DFT results

crystal, symmetry, theory, remark, result
HfPt2In, P4/mmm, SOGGA, -, lowest ω_opt(Γ) (< 0 if imaginary) 65.34 cm^-1
orthorhombic Ag3CaBa, "Cmcm, No. 63", r²SCAN, "metallic, and in good metals electrons carry most of the heat", Pugh's ratio B/G 2.36; v_l 3.16 km/s; transverse sound velocity 1.64 km/s; average sound velocity 1.84 km/s; Debye temperature (Θ_D) 179 K; glass limit of κ_lat 0.38 W/(m K)
hexagonal Ga3InSc5, "P63/mcm, No. 193", r²SCAN, -, DOS at the Fermi level 0.72 per eV per atom
orthorhombic Zr2Y, "Cmcm, No. 63", r²SCAN, -, ħω_p 2.59 eV; root-mean-square Fermi velocity 2.77 ×10⁵ m/s; resistivity–mean free path product (ρλ) 23.0 ×10⁻¹⁶ Ω m²; lowest free-carrier plasma energy 1.54 eV; ħω_p (max) 3.24 eV; resistivity–mean free path product along the best axis 15.4 ×10⁻¹⁶ Ω m²